DFT results

formula	space group	theory	result
monoclinic Ba<sub>3</sub>Ti<sub>4</sub>O<sub>9</sub>	No. 5	r2SCAN+U	average Ba Bader charge 1.52 e; average Ti Bader charge 2.00 e; average O Bader charge -1.40 e
tetragonal Co<sub>3</sub>Pd<sub>5</sub>	No. 123	BEEF-vdW	net magnetization 0.94 μ_B/atom
trigonal Cu<sub>11</sub>As	No. 164	DFT (r2SCAN)	density 9.04 g/cc; energy relative to competing phases 28 meV per atom; cohesive energy 3.78 eV/atom; DOS at the Fermi level 0.33 per eV per atom
triclinic C<sub>10</sub>H<sub>14</sub>AuF<sub>3</sub>N<sub>5</sub>O<sub>2</sub>P	No. 2	r2SCAN+rVV10	E<sub>hull</sub> 289 meV per atom; cohesive energy 4.57 eV/atom; density 2.34 g/cc; formation energy per atom including spin-orbit coupling -0.420 eV/atom